First-principles data

[r2SCAN+U] lithium nickel fluoride Li4Ni3F12 (space group No. 2): density = 3.88 g/cm³, energy above competing phases = 21 meV/atom
[SevenNet-l3i5 (machine-learned potential)] Sn2GeSi (space group P-4m2), +2.4% biaxial strain in the (001) plane: volume = 28.6 Å³ per atom
[DFT-PBEsol] zinc-blende ZnSe, at a pressure of 2 GPa: mean lattice thermal conductivity at 300 K = 22.04 W/(m K), mean lattice thermal conductivity at 300 K with a single isotope of each element = 23.37 W/(m K) [experiment: ZnSe (cubic, F-43m) at ambient pressure: thermal conductivity 18 W/(m K) (single crystal)]
[DFT (LDA)] Pt-Ag compound PtAg2 (space group No. 164), at the lattice parameters of PtCu2: density of states within about 0.2 eV of the Fermi level = 0.285 states/eV per atom, mean Fermi velocity = 10.65 10⁵ m/s
[DFT-r2SCAN] sodium yttrium titanium oxide NaYTiO4 (space group No. 113): energy of formation = -3.26 eV per atom
[DFT-r2SCAN] Y-Mn-Au compound YMn4Au3 (space group No. 123): largest atomic moment = 4.06 μB, magnetisation = 0.00 T, size of the spin polarisation at Fermi level = 0.0 %, lead of parallel spins over the best other order = -322 meV per magnetic atom
[DFT-r2SCAN] xenotime-type lutetium(III) phosphate: electronic permittivity by r2SCAN = 3.17
[DFT-r2SCAN] Rb2LaSbSe4 (space group No. 8): net moment = 0.00 μB per atom
[optB88-vdW] dibarium nitride (space group No. 166), ε_biax = +1% in the (0001) plane: density of states within about 0.2 eV of the Fermi level = 0.580 states/eV per atom, mean Fermi velocity = 2.962 10⁵ m/s, energy relative to the unstrained cell = 1.294 meV/atom, mean in-plane stress, positive in tension = 0.719 GPa
[r2SCAN+rVV10] MgHf2TaN5 (space group Cm): volume = 12.6 Å³ per atom
[PBE+D3(BJ)] GaBP2 (space group No. 160), ε_biax = +2% in the (0001) plane: volume = 16.1 Å³ per atom
[DFT-r2SCAN] LaVN3 (space group P1): volume = 12.9 Å³ per atom